| crystal | symmetry | case | theory | result | expt. |
|---|---|---|---|---|---|
| RhAsTe | P213 | - | r²SCAN | volumetric mass density 8.50 g/cm³ | RhAsTe (pyrite-type derivative): density = 8.66 g/cm³ (298 K, X-ray density) |
| Li2AlMoO4 | P4122 | - | r2SCAN+U | volumetric mass density 4.54 g/cm³; E_hull (compound itself excluded from the hull) 20 meV per atom | - |
| GaCaGe | P63/mmc | - | r²SCAN | volumetric mass density 4.56 g/cm³; E_hull (compound itself excluded from the hull) -38 meV per atom; atomization energy per atom 3.55 eV/atom; total DOS at the Fermi energy 0.24 per eV per atom | - |
| Hg3O5Te | P3m1 | - | r2SCAN+rVV10 | volumetric mass density 9.12 g/cm³; E_hull (compound itself excluded from the hull) 156 meV per atom; atomization energy per atom 2.68 eV/atom | - |
| SnAgLiS3 | Cc | - | r2SCAN+rVV10 | volumetric mass density 4.02 g/cm³; E_hull (compound itself excluded from the hull) 26 meV per atom; atomization energy per atom 3.59 eV/atom | - |
| CrLuSe3 | Pnma | - | r2SCAN+rVV10 | volumetric mass density 7.29 g/cm³; E_hull (compound itself excluded from the hull) 50 meV per atom; atomization energy per atom 4.70 eV/atom | - |
| Co5Sc3Sb3 | Imm2 | - | PBE | volumetric mass density 7.53 g/cm³; E_hull (compound itself excluded from the hull) 37 meV per atom; atomization energy per atom 4.62 eV/atom; total DOS at the Fermi energy 0.36 per eV per atom | - |
| Ni3K2Te4 | Fmmm | - | r2SCAN+rVV10 | volumetric mass density 5.24 g/cm³; E_hull (compound itself excluded from the hull) 51 meV per atom; atomization energy per atom 3.45 eV/atom | - |
| Cs6Cu3Cl10 | C2 | - | r2SCAN+rVV10 | volumetric mass density 4.06 g/cm³; E_hull (compound itself excluded from the hull) 30 meV per atom; atomization energy per atom 3.33 eV/atom; total DOS at the Fermi energy 0.22 per eV per atom | - |
| RhCrTeO6 | P-421m | - | r2SCAN+U | volumetric mass density 6.54 g/cm³; E_hull (compound itself excluded from the hull) 1 meV per atom | - |
| ZnSiO3 | Cmme | - | r²SCAN | volumetric mass density 3.37 g/cm³; E_hull (compound itself excluded from the hull) 45 meV per atom; atomization energy per atom 5.38 eV/atom | ZnSiO3 (ilmenite, R-3): density = 5.253 g/cm³ (X-ray density, powder X-ray diffraction) |
| Pb2HgBr6 | P-1 | - | rev-vdW-DF2 | volumetric mass density 6.09 g/cm³ | - |
| CoLa8O | P-3m1 | - | r²SCAN | volumetric mass density 6.07 g/cm³; E_hull (compound itself excluded from the hull) 65 meV per atom; atomization energy per atom 4.48 eV/atom; total DOS at the Fermi energy 0.81 per eV per atom | - |
| BeB2C2 | Pbcm | treated as non-magnetic | PBE | volumetric mass density 2.31 g/cm³; atomization energy per atom 6.46 eV/atom; total DOS at the Fermi energy 0.03 per eV per atom | - |
| BaLa3Cu4O12 | Im-3 | - | r²SCAN | volumetric mass density 7.19 g/cm³; E_hull (compound itself excluded from the hull) 20 meV per atom; atomization energy per atom 5.26 eV/atom; total DOS at the Fermi energy 0.21 per eV per atom | - |
| ScCsO2 | C2/c | - | r²SCAN | volumetric mass density 2.87 g/cm³; E_hull (compound itself excluded from the hull) 144 meV per atom; atomization energy per atom 5.34 eV/atom | - |
| Be3Co2Lu | P6/mmm | - | r²SCAN | volumetric mass density 7.62 g/cm³; E_hull (compound itself excluded from the hull) 39 meV per atom; atomization energy per atom 4.38 eV/atom; total DOS at the Fermi energy 0.56 per eV per atom | - |
| V7Li2O9 | P-1 | - | r²SCAN | volumetric mass density 5.11 g/cm³; atomization energy per atom 5.80 eV/atom; total DOS at the Fermi energy 0.331 per eV per atom | - |
| Cs3Ni2AsO2(AsO4)2 | P1 | - | r2SCAN+U | volumetric mass density 4.57 g/cm³; E_hull (compound itself excluded from the hull) 27 meV per atom | - |
| TlCs2AsO3 | R3m | - | r²SCAN | volumetric mass density 5.52 g/cm³; E_hull (compound itself excluded from the hull) 42 meV per atom; atomization energy per atom 3.59 eV/atom | - |
| Al2NiZr6 | P-62m | - | r²SCAN | volumetric mass density 6.00 g/cm³; E_hull (compound itself excluded from the hull) 7 meV per atom; atomization energy per atom 5.48 eV/atom; total DOS at the Fermi energy 1.10 per eV per atom | - |
| MoSbTe2 | P-3m1 | - | r2SCAN+D4 | volumetric mass density 7.11 g/cm³; E_hull (compound itself excluded from the hull) 93 meV per atom; total DOS at the Fermi energy 0.22 per eV per atom | - |
| RhZr3 | I-42m | - | r²SCAN | volumetric mass density 7.57 g/cm³; E_hull (compound itself excluded from the hull) 2 meV per atom; atomization energy per atom 6.07 eV/atom; total DOS at the Fermi energy 1.13 per eV per atom | RhZr3 (amorphous): density = 7.5 g/cm³ (melt-spun metallic glass, nominal composition) |
| Ni3Ta | Cmcm | - | r²SCAN | volumetric mass density 12.37 g/cm³; E_hull (compound itself excluded from the hull) 6 meV per atom; atomization energy per atom 5.81 eV/atom; total DOS at the Fermi energy 0.47 per eV per atom | - |
| TaHfTeI7 | P-1 | - | r2SCAN+D4 | volumetric mass density 5.78 g/cm³; E_hull (compound itself excluded from the hull) 43 meV per atom | - |
| DyLaOSe2 | P4/nmm | - | r²SCAN | volumetric mass density 6.52 g/cm³ | - |
| alpha-CrO2H | R3m | - | r2SCAN+rVV10 | volumetric mass density 4.13 g/cm³; E_hull (compound itself excluded from the hull) 19 meV per atom; atomization energy per atom 4.91 eV/atom | CrO2H (bracewellite, Pnma): density = 4.286 g/cm³ (X-ray density) |
| PbSb2S4 | R-3m | - | r2SCAN+rVV10 | volumetric mass density 5.53 g/cm³; E_hull (compound itself excluded from the hull) 75 meV per atom; atomization energy per atom 3.36 eV/atom | PbSb2S4 (zinckenite, P63): density = 5.21 g/cm³ (natural mineral, specific gravity) |
| VBeLiO4 | I-4 | - | r²SCAN | volumetric mass density 2.82 g/cm³; E_hull (compound itself excluded from the hull) 12 meV per atom; atomization energy per atom 5.70 eV/atom | - |
| Cu2TlTe2 | I4/mmm | - | r²SCAN | volumetric mass density 7.79 g/cm³; E_hull (compound itself excluded from the hull) -31 meV per atom; atomization energy per atom 3.08 eV/atom; total DOS at the Fermi energy 0.33 per eV per atom | - |
| AuLi2Sb | F-43m | - | r2SCAN+rVV10 | volumetric mass density 7.96 g/cm³; atomization energy per atom 3.02 eV/atom; total DOS at the Fermi energy 0.05 per eV per atom | - |
| Rh3LuB2 | P6/mmm | - | PBEsol | volumetric mass density 11.04 g/cm³; total DOS at the Fermi energy 0.35 per eV per atom | - |